Task: estimate the r²SCAN result for Bi5CuS8 [C2] (remark: signs depend on the cell's orientation).
Answer: piezo coefficient d14 1.3 pC/N, piezo coefficient d16 9.6 pC/N, piezo coefficient d21 -24.9 pC/N, piezo coefficient d22 47.6 pC/N, piezo coefficient d23 20.6 pC/N and piezo coefficient d25 2.0 pC/N

Q: What does r²SCAN give for Sc4PtAl [F-43m] (remark: metallic, and in good metals electrons carry most of the heat)?
A: The Pugh's ductility index (B/G) is 2.39, the speed of longitudinal sound waves is 5.02 km s⁻¹, the shear-wave speed cs is 2.60 km s⁻¹, the mean sound velocity vm is 2.91 km s⁻¹, the TD is 313 K and the minimum lattice contribution to the thermal conductivity is 0.74 W/mK.

Task: estimate the r²SCAN+rVV10 result for amorphous In69Sn21Zn10 oxide (remark: a learned potential made the glass).
Answer: harmonic lattice specific heat CV at 100 K 0.168 J/g·K, harmonic lattice specific heat CV at 150 K 0.242 J/g·K, harmonic lattice specific heat CV at 200 K 0.299 J/g·K, harmonic lattice specific heat CV at 250 K 0.341 J/g·K, harmonic lattice specific heat CV at room temperature 0.370 J/g·K and harmonic lattice specific heat CV at 400 K 0.407 J/g·K

Task: estimate the r²SCAN result for skutterudite LaOs4Sb12.
Answer: L* 76, CIELAB a* (+ red, − green) 1, CIELAB yellow-blue coordinate b* -3 and CIELAB chroma C* 3